First-principles data

orthorhombic zirconium cobalt silicide ZrCoSi₂ (Immm, no. 71) by r²SCAN → E_hull 34 meV/atom, cohesive energy (E_coh) 5.65 eV atom⁻¹, D(EF) 0.30 per eV per atom, unrenormalized Sommerfeld coefficient γ0 2.84 mJ/(mol K²), calculated density 5.89 g cm⁻³
hexagonal intermetallic Mg₆PdIn₂ (P-62m, no. 189) by r²SCAN → E_hull 0.0 meV/atom, cohesive energy (E_coh) 2.41 eV atom⁻¹, D(EF) 0.39 per eV per atom, unrenormalized Sommerfeld coefficient γ0 8.19 mJ/(mol K²), calculated density 4.22 g cm⁻³
orthorhombic Y₃CBi (Cmmm, no. 65) by r²SCAN → E_hull 0.0 meV/atom, cohesive energy (E_coh) 5.16 eV atom⁻¹, D(EF) 0.50 per eV per atom, unrenormalized Sommerfeld coefficient γ0 5.85 mJ/(mol K²), calculated density 6.66 g cm⁻³, formation energy with SOC -0.686 eV atom⁻¹
tetragonal intermetallic Sr₂Pd₄AgSn₃ (P-4m2, no. 115) by r²SCAN → E_hull 8 meV/atom, cohesive energy (E_coh) 3.93 eV atom⁻¹, D(EF) 0.46 per eV per atom, unrenormalized Sommerfeld coefficient γ0 10.7 mJ/(mol K²), calculated density 7.74 g cm⁻³, formation energy with SOC -0.659 eV atom⁻¹